Simulation summary

[r2SCAN] Zr2TiIr3 (No. 71): bulk modulus = 211 GPa
[r2SCAN] HoGa3 (No. 221): reflectance (450 nm) = 72 %, reflectance (550 nm) = 71 %, reflectance (633 nm) = 69 %, reflectance (650 nm) = 69 %
[r²SCAN with HSE06 band edges] orthorhombic CaZrO3 (No. 62), Cl atom occupying an O lattice site, site 4c at 0.46 0.25 0.61 (remark: further charges may be stable): unpaired electrons (charge +1) = 0.00, unpaired electrons (charge 0) = 1
[LDA] Cs2Pb2I2Cl3Br (Amm2), +3.6% shear strain between [100] and [001]: energy relative to the unstrained cell = 0.181 meV/atom, shear stress = 0.075 GPa